Simulation summary

r²SCAN predicts that VMnCo4Si2 (R-3m) has a 3p orbital population per Si atom (occupied states) of 3.2 and a barycentre of the filled part of the Si 3p band referenced to the Fermi energy of -4.93 eV.

r²SCAN predicts that monoclinic Ag3As2Se4 (C2/c, monoclinic) has a 4d orbital population per Ag atom (occupied states) of 9.8, a barycentre of the filled part of the Ag 4d band referenced to the Fermi energy of -4.00 eV, a 4s orbital population per As atom (occupied states) of 1.8, a barycentre of the filled part of the As 4s band referenced to the Fermi energy of -10.96 eV, a 4p orbital population per As atom (occupied states) of 3.0 and a 4p orbital population per Se atom (occupied states) of 4.5.

r²SCAN predicts that monoclinic Au6YCa (C2/m, monoclinic) has a 4d orbital population per Y atom (occupied states) of 2.2, a barycentre of the filled part of the Y 4d band referenced to the Fermi energy of -3.33 eV, a 5d orbital population per Au atom (occupied states) of 9.7 and a barycentre of the filled part of the Au 5d band referenced to the Fermi energy of -4.50 eV.

r²SCAN gives monoclinic InRuLa (C2/m, monoclinic) a 5s orbital population per In atom (occupied states) of 1.1, a barycentre of the filled part of the In 5s band referenced to the Fermi energy of -5.80 eV, a 5p orbital population per In atom (occupied states) of 2.0 and a barycentre of the filled part of the In 5p band referenced to the Fermi energy of -2.22 eV.

r2SCAN+U gives tetragonal FeSb2O6 (P42/mnm, tetragonal) a 2p orbital population per O atom (occupied states) of 5.1 and a barycentre of the filled part of the O 2p band referenced to the Fermi energy of -4.68 eV.

r²SCAN predicts that VPt3 (Pm-3m) has a 3d orbital population per V atom (occupied states) of 3.7, a barycentre of the filled part of the V 3d band referenced to the Fermi energy of -2.17 eV, a 5d orbital population per Pt atom (occupied states) of 8.9 and a barycentre of the filled part of the Pt 5d band referenced to the Fermi energy of -3.89 eV.

r²SCAN gives tetragonal RuCoP (P4/nmm, tetragonal) a 3d orbital population per Co atom (occupied states) of 7.9, a barycentre of the filled part of the Co 3d band referenced to the Fermi energy of -2.54 eV, a 4d orbital population per Ru atom (occupied states) of 7.2, a barycentre of the filled part of the Ru 4d band referenced to the Fermi energy of -2.91 eV, a 3p orbital population per P atom (occupied states) of 3.5 and a barycentre of the filled part of the P 3p band referenced to the Fermi energy of -5.89 eV.

r²SCAN predicts that Y4PtPS2 (P2/m) has a 4d orbital population per Y atom (occupied states) of 2.0, a barycentre of the filled part of the Y 4d band referenced to the Fermi energy of -3.28 eV, a 5d orbital population per Pt atom (occupied states) of 9.0, a barycentre of the filled part of the Pt 5d band referenced to the Fermi energy of -3.67 eV, a 3p orbital population per P atom (occupied states) of 4.0 and a barycentre of the filled part of the P 3p band referenced to the Fermi energy of -3.04 eV.

r²SCAN predicts that BaPdZnSi2 (I-4m2) has a 3p orbital population per Si atom (occupied states) of 3.4 and a barycentre of the filled part of the Si 3p band referenced to the Fermi energy of -2.72 eV.

r2SCAN+rVV10 gives monoclinic ordered Cs1.5Na0.5NpTe3 (C2/m, monoclinic) a 5p orbital population per Cs atom (occupied states) of 6.0, a cesium 5p band centre (filled states only, valence band top at zero) of -8.35 eV, a 6d orbital population per Np atom (occupied states) of 2.3, a 5f orbital population per Np atom (occupied states) of 4.0, a neptunium 5f band centre (filled states only, valence band top at zero) of -0.75 eV and a 5s orbital population per Te atom (occupied states) of 1.7.

r²SCAN predicts that orthorhombic Sr4N2F5 (Immm, orthorhombic) has a 2p orbital population per N atom (occupied states) of 4.0, a barycentre of the filled part of the N 2p band referenced to the Fermi energy of -4.39 eV, a 2p orbital population per F atom (occupied states) of 5.8 and a barycentre of the filled part of the F 2p band referenced to the Fermi energy of -6.73 eV.

r²SCAN gives orthorhombic Tl2CsAsO4 (Imm2, orthorhombic) a 4s orbital population per As atom (occupied states) of 0.5, an arsenic 4s band centre (filled states only, valence band top at zero) of -8.09 eV, a 4p orbital population per As atom (occupied states) of 1.2, an arsenic 4p band centre (filled states only, valence band top at zero) of -4.43 eV, a 2p orbital population per O atom (occupied states) of 5.0 and an oxygen 2p band centre (filled states only, valence band top at zero) of -2.27 eV.